First-principles data

Fe5Pt [Cmmm]
functional: r2SCAN
imaginary part of the dielectric constant due to interband transitions at 0.5 eV: 53
imaginary part of the dielectric constant due to interband transitions at 0.75 eV: 35
imaginary part of the dielectric constant due to interband transitions at 1 eV: 29
imaginary part of the dielectric constant due to interband transitions at 1.25 eV: 26
imaginary part of the dielectric constant due to interband transitions at 1.5 eV: 22
imaginary part of the dielectric constant due to interband transitions at 2 eV: 18

ScPd<sub>2</sub>Cu [Fm-3m]
functional: r2SCAN
imaginary part of the dielectric constant due to interband transitions at 3 eV: 15
imaginary part of the dielectric constant due to interband transitions at 5 eV: 6.9

Ba<sub>2</sub>Ag<sub>2</sub>Sn [C2/c]
functional: r2SCAN
imaginary part of the dielectric constant due to interband transitions at 0.5 eV: 41
imaginary part of the dielectric constant due to interband transitions at 0.75 eV: 37
imaginary part of the dielectric constant due to interband transitions at 1 eV: 29
imaginary part of the dielectric constant due to interband transitions at 1.25 eV: 27
imaginary part of the dielectric constant due to interband transitions at 1.5 eV: 24
imaginary part of the dielectric constant due to interband transitions at 2 eV: 16

Sr2ZnGa2 [C2/m]
functional: r2SCAN
imaginary part of the dielectric constant due to interband transitions at 0.5 eV: 49
imaginary part of the dielectric constant due to interband transitions at 0.75 eV: 29
imaginary part of the dielectric constant due to interband transitions at 1 eV: 25
imaginary part of the dielectric constant due to interband transitions at 1.25 eV: 24
imaginary part of the dielectric constant due to interband transitions at 1.5 eV: 21
imaginary part of the dielectric constant due to interband transitions at 2 eV: 15

Ag<sub>2</sub>Au<sub>3</sub>Sn [Cmmm]
functional: r2SCAN
imaginary part of the dielectric constant due to interband transitions at 3 eV: 7.0
imaginary part of the dielectric constant due to interband transitions at 5 eV: 4.7

Pt<sub>2</sub>AlSi [P4mm]
functional: r2SCAN
imaginary part of the dielectric constant due to interband transitions at 0.5 eV: 6.0
imaginary part of the dielectric constant due to interband transitions at 0.75 eV: 9.1
imaginary part of the dielectric constant due to interband transitions at 1 eV: 12
imaginary part of the dielectric constant due to interband transitions at 1.25 eV: 14
imaginary part of the dielectric constant due to interband transitions at 1.5 eV: 18
imaginary part of the dielectric constant due to interband transitions at 2 eV: 13

LuCu2 [Imma]
functional: r2SCAN
imaginary part of the dielectric constant due to interband transitions at 0.5 eV: 88
imaginary part of the dielectric constant due to interband transitions at 0.75 eV: 60
imaginary part of the dielectric constant due to interband transitions at 1 eV: 47
imaginary part of the dielectric constant due to interband transitions at 1.25 eV: 32
imaginary part of the dielectric constant due to interband transitions at 1.5 eV: 24
imaginary part of the dielectric constant due to interband transitions at 2 eV: 13

AgZnAl2 [P2/m]
functional: r2SCAN
imaginary part of the dielectric constant due to interband transitions at 3 eV: 12
imaginary part of the dielectric constant due to interband transitions at 5 eV: 2.6